DFT results

formula  space group  case  functional  result
Ba4SbPO  I4mm  p-type carriers  HSE06 + spin-orbit coupling  S at carrier concentration 1e+18 cm⁻³ and T = 900 K 564 μV/K; S at carrier concentration 1e+19 cm⁻³ and T = 900 K 374 μV/K; S at carrier concentration 1e+20 cm⁻³ and T = 900 K 198 μV/K; S at carrier concentration 1e+21 cm⁻³ and T = 900 K 95 μV/K
CuMgGeO4  Imma  -  r2SCAN  formation enthalpy -1.83 eV per atom
Sn2BiSbTe5  P1  P1-ordered, unlike-pair fraction 67%  PBEsol  relative energy E_rel (reference: Cm ordering) 0.464 meV per atom
VW3  Fm-3m  -  r2SCAN  formation enthalpy -0.09 eV per atom